Simulation summary

PBEsol gives LaCuOS in P4/nmm a unit cell volume of 129.8 Å³ and a number of formula units Z of 2. BEEF-vdW gives RbHS in Cmcm a unit cell volume of 336.4 Å³, a number of formula units Z of 4 and a volume per atom of 28.04 Å³.